{"compound": "Rh on Ge(110)", "method": "r²SCAN", "areal energy density of the interface [J/m2]": -1.39}
{"compound": "CaAg on AlAs(001)", "method": "r²SCAN", "areal energy density of the interface [J/m2]": -0.73}
{"compound": "GaN(0001) covered by Pt2Te3", "method": "r²SCAN", "areal energy density of the interface [J/m2]": 1.97}
{"compound": "AuCu3 on β-Ga2O3(100)", "method": "r²SCAN", "areal energy density of the interface [J/m2]": 1.58}
{"compound": "AlGaN2(10-10) covered by TaGe2", "method": "r²SCAN", "areal energy density of the interface [J/m2]": 1.33}
{"compound": "ZnO(000-1) covered by Ti3Ga", "method": "r²SCAN", "areal energy density of the interface [J/m2]": -6.27}
{"compound": "Ga2AsSb(110) covered by Os", "method": "r²SCAN", "areal energy density of the interface [J/m2]": 1.40}
{"compound": "SrGe on AlSb(001)", "method": "r²SCAN", "areal energy density of the interface [J/m2]": -0.26}
{"compound": "SiGe(110) covered by Mg3La", "method": "r²SCAN", "areal energy density of the interface [J/m2]": -0.92}
{"compound": "H-terminated diamond(110) covered by Nb3Au", "method": "r²SCAN", "areal energy density of the interface [J/m2]": 1.22}
{"compound": "TiAl2 on H-terminated diamond(111)", "method": "r²SCAN", "areal energy density of the interface [J/m2]": 0.82}
{"compound": "c-BN(001) covered by TaAl3", "method": "r²SCAN", "areal energy density of the interface [J/m2]": 3.23}
{"compound": "AlP(001) covered by Ho", "method": "r²SCAN", "areal energy density of the interface [J/m2]": -2.40}
{"compound": "Si(100) covered by ScSi, with Zr segregation", "method": "r²SCAN", "areal energy density of the interface [J/m2]": 0.62}
{"compound": "Hf3Si2 on Si(001), with segregated Zn", "method": "r²SCAN", "areal energy density of the interface [J/m2]": 1.03}
{"compound": "Si(100) covered by Gd5Si3, with As segregation", "method": "r²SCAN", "areal energy density of the interface [J/m2]": -0.21}
{"compound": "AlSb(110) covered by VIr3", "method": "r²SCAN", "areal energy density of the interface [J/m2]": 0.72}
{"compound": "diamond(100) covered by NiSi", "method": "r²SCAN", "areal energy density of the interface [J/m2]": 3.81}
{"compound": "3C-SiC(100) covered by Eu", "method": "r²SCAN", "areal energy density of the interface [J/m2]": 1.10}
{"compound": "InAlAs2(110) covered by LaSi", "method": "r²SCAN", "areal energy density of the interface [J/m2]": -0.529}
{"compound": "TaC on Si(111)", "method": "r²SCAN", "areal energy density of the interface [J/m2]": 1.21}
{"compound": "Si(110) covered by Ti5Si3, with In segregation", "method": "r²SCAN", "areal energy density of the interface [J/m2]": 0.831}
{"compound": "GaP(110) covered by Nb", "method": "r²SCAN", "areal energy density of the interface [J/m2]": -0.25}
{"compound": "α-Ga2O3(0001) covered by Nb2AlC", "method": "r²SCAN", "areal energy density of the interface [J/m2]": -2.21}
{"compound": "α-Ga2O3(0001) covered by LaCu2", "method": "r²SCAN", "areal energy density of the interface [J/m2]": -2.58}
{"compound": "Si(110) covered by V2H", "method": "r²SCAN", "areal energy density of the interface [J/m2]": 0.64}
{"compound": "GaP(100) covered by Nb3Ga", "method": "r²SCAN", "areal energy density of the interface [J/m2]": 0.54}
{"compound": "N-terminated diamond(100) covered by Nb3Rh", "method": "r²SCAN", "areal energy density of the interface [J/m2]": 2.47}
{"compound": "AlGaN2(000-1) covered by V3Si", "method": "r²SCAN", "areal energy density of the interface [J/m2]": 0.79}
{"compound": "3C-SiC(100) covered by Mo3S4", "method": "r²SCAN", "areal energy density of the interface [J/m2]": 1.30}
{"compound": "InAlP2(001) covered by TaB2", "method": "r²SCAN", "areal energy density of the interface [J/m2]": 0.98}
{"compound": "GaAs(110) covered by ScPd3", "method": "r²SCAN", "areal energy density of the interface [J/m2]": 0.51}